DFT results

Compound	Theory	Remark	Result
SnSe monolayer/AuIn₂(111)	r²SCAN+rVV10	-	work per unit area to rigidly separate the interface 0.672 J/m²; interfacial spacing 2.645 Å; contact work function 4.208 eV; vacuum level with the sheet relative to that without it -0.134 eV
monolayer α-In2Se3 (tetrahedral In down) on Pt(110)	r²SCAN+rVV10	the sheet didn't stay whole	work per unit area to rigidly separate the interface 1.903 J/m²; interfacial spacing 2.118 Å; contact work function 5.313 eV
GeS monolayer/IrO₂(110)	r²SCAN+rVV10	the sheet didn't stay whole	work per unit area to rigidly separate the interface 2.914 J/m²; interfacial spacing 1.345 Å; contact work function 5.982 eV; vacuum level with the sheet relative to that without it -1.240 eV
monolayer phosphorene on PtTe2	r²SCAN+rVV10	-	work per unit area to rigidly separate the interface 0.323 J/m²; interfacial spacing 3.42 Å; contact work function 4.38 eV; vacuum level with the sheet relative to that without it 0.120 eV